First-principles data

Formula & Symmetry & Case & Method & Remark & Result \\
\hline
monoclinic nickel tungstate & - & +2% isotropic strain within the (001) plane & PBEsol & not the ground state & lowest zone-centre optic mode frequency (negative when imaginary) 93.26 cm⁻¹ \\
ilmenite-type magnesium metagermanate & R-3 & -1.5% isotropic strain within the (10-10) plane & HSE06 & - & lowest zone-centre optic mode frequency (negative when imaginary) 210.7 cm⁻¹ \\
SiSe2 & Ibam & - & SevenNet-l3i5+D3(BJ) (machine-learned potential) & - & lowest zone-centre optic mode frequency (negative when imaginary) 70.13 cm⁻¹ \\
RbKZnSn & P21/m & - & LDA & - & lowest zone-centre optic mode frequency (negative when imaginary) 47.44 cm⁻¹ \\
SnSi7 & Cm & - & r2SCAN & - & lowest zone-centre optic mode frequency (negative when imaginary) 78.11 cm⁻¹ \\
TiSi3C4 & R3m & pressure: 8 GPa & r2SCAN & - & lowest zone-centre optic mode frequency (negative when imaginary) 110.5 cm⁻¹; isotropic average of the lattice thermal conductivity tensor at 300 K 147.9 W m⁻¹ K⁻¹; lattice contribution to the thermal conductivity normal to the c axis at 300 K 199.1 W m⁻¹ K⁻¹; isotropic average of the lattice thermal conductivity tensor at 300 K in the absence of isotopic disorder 171.4 W m⁻¹ K⁻¹ \\
MgTaVO2F8 & Cm & - & r²SCAN+D3(BJ) & - & lowest zone-centre optic mode frequency (negative when imaginary) 43.44 cm⁻¹ \\
Pd3Au & I4/mmm & pressure: 8 GPa & PBEsol & - & lowest zone-centre optic mode frequency (negative when imaginary) 140.1 cm⁻¹ \\
Hf4RuAlC2 & P-6m2 & - & PET-OMat-S (machine-learned potential) & - & lowest zone-centre optic mode frequency (negative when imaginary) 43.67 cm⁻¹ \\
V3Al & P4/mmm & -1.6% isotropic strain within the (100) plane & PBEsol & - & lowest zone-centre optic mode frequency (negative when imaginary) 184.1 cm⁻¹ \\
Ni2C & Pnnm & - & PBEsol & - & lowest zone-centre optic mode frequency (negative when imaginary) 128.6 cm⁻¹ \\
TiZr3SSe7 & P3m1 & -0.5% isotropic strain within the (0001) plane & rVV10 & - & lowest zone-centre optic mode frequency (negative when imaginary) 18.33 cm⁻¹ \\
Hf5Zn & P-62m & - & PET-OMAD-S (machine-learned potential) & - & lowest zone-centre optic mode frequency (negative when imaginary) 77.72 cm⁻¹ \\
AuAl & P-6m2 & - & EAM (force field) & - & lowest zone-centre optic mode frequency (negative when imaginary) 198.2 cm⁻¹ \\
Ni2CoIn2 & P3m1 & - & PET-OMat-S (machine-learned potential) & - & lowest zone-centre optic mode frequency (negative when imaginary) 59.53 cm⁻¹ \\
ScGaAlN3 & Imm2 & pressure: 5 GPa & r2SCAN & - & lowest zone-centre optic mode frequency (negative when imaginary) 174.8 cm⁻¹; isotropic average of the lattice thermal conductivity tensor at 300 K 9.606 W m⁻¹ K⁻¹; isotropic average of the lattice thermal conductivity tensor at 300 K in the absence of isotopic disorder 9.629 W m⁻¹ K⁻¹ \\
Mg2Al2S3Te2 & P-3m1 & pressure: 3 GPa & HSE06+D3 & - & lowest zone-centre optic mode frequency (negative when imaginary) 37.46 cm⁻¹ \\
PtSBr2 & P21/m & +2% biaxial strain parallel to (100), zero out-of-plane strain & r²SCAN+rVV10 & - & lowest zone-centre optic mode frequency (negative when imaginary) 34.09 cm⁻¹ \\
Ag2TeI4 & I4/m & +1.6% biaxial strain in the (100) plane, other dimensions held & PBEsol & - & lowest zone-centre optic mode frequency (negative when imaginary) 33.10 cm⁻¹ \\
CaClI & C2/m & uniaxially strained by -3% along [001] & HSE06+D3 & - & lowest zone-centre optic mode frequency (negative when imaginary) 43.79 cm⁻¹ \\
ZrAgCu4 & F-43m & - & HSE06 & - & lowest zone-centre optic mode frequency (negative when imaginary) 106.8 cm⁻¹ \\
PbBrI & P21/m & +1% biaxial strain in the (100) plane & rVV10 & - & lowest zone-centre optic mode frequency (negative when imaginary) 13.92 cm⁻¹ \\
BaMnGe & P4/nmm & -3% biaxial strain parallel to (100), zero out-of-plane strain & PET-OMat-S (machine-learned potential) & - & lowest zone-centre optic mode frequency (negative when imaginary) 53.20 cm⁻¹ \\
Cu2GeSTe2 & Imm2 & +1.5% uniaxial strain along [001] & r2SCAN & - & lowest zone-centre optic mode frequency (negative when imaginary) 54.22 cm⁻¹ \\